DFT results

Crystal  Symmetry  Theory  Remark  Result
Zr2TaVGe2  Immm  MACE-MPA-0 (machine-learned potential)  -  unit-cell volume (Z = 2) 214.6 Å³; volume per atom 17.88 Å³
NaBiTi2O6  P4mm  PBEsol  doubtful: it relaxed to a cell whose proportions differ from the given one's by over 8%  volume of the unit cell (10 atoms) 122.8 Å³
Ag2Zn2Sn  No. 127  r2SCAN  -  volume of the conventional unit cell 181.8 Å³; number of formula units Z 2; volume per atom 18.18 Å³
Al3AsSb2  No. 119  PBEsol  -  cell volume (12 atoms) 325.1 Å³
ZnMn2Cl6  P42/mnm  r²SCAN+U  -  volume of the conventional unit cell 401.2 Å³; number of atoms in the cell 18
Sr3Co2O6  No. 139  r²SCAN+rVV10  -  unit cell volume 287.0 Å³; number of atoms in the cell 22; volume per atom 13.05 Å³
BaPd2Bi  No. 59  r2SCAN  -  volume of the conventional unit cell 217.0 Å³; number of formula units Z 2
Ta  Fm-3m  r2SCAN  -  cell volume (4 atoms) 74.52 Å³; volume per atom 18.63 Å³